DFT results

[r2SCAN] ScCoGe in Pnma: largest atomic moment = 0.14 μB, size of the spin polarisation at Fermi level = 26 %
[r2SCAN] vanadium dihydride (VH2) in I4/mmm: largest atomic moment = 1.31 μB, magnetisation = 0.00 T, size of the spin polarisation at Fermi level = 0.0 %, lead of parallel spins over the best other order = -139 meV per magnetic atom
[r2SCAN+U] Li2Ni3RhO8 in C2/m: largest atomic moment = 1.09 μB, magnetisation = 0.09 T, size of the spin polarisation at Fermi level = 100 %
[r2SCAN] Ta2Cr3Fe in P6_3/mmc: largest atomic moment = 2.34 μB, magnetisation = 0.00 T, size of the spin polarisation at Fermi level = 0.0 %, lead of parallel spins over the best other order = -27 meV per magnetic atom
[r2SCAN+U] LiMgFeF6 in P-421m: largest atomic moment = 4.03 μB, magnetisation = 0.00 T, lead of parallel spins over the best other order = -58 meV per magnetic atom
[r2SCAN+rVV10] CsMnFeS3 in C222_1: largest atomic moment = 3.55 μB, magnetisation = 0.00 T, lead of parallel spins over the best other order = -581 meV per magnetic atom
[r2SCAN+rVV10] PdSiBr7 in P-1 (remark: the magnetic order is undecided): largest atomic moment = 0.49 μB, magnetisation = 0.00 T, lead of parallel spins over the best other order = -1 meV per magnetic atom
[r2SCAN] TlNbF3 in Pm-3m: largest atomic moment = 1.46 μB, magnetisation = 0.00 T, size of the spin polarisation at Fermi level = 0.0 %, lead of parallel spins over the best other order = -13 meV per magnetic atom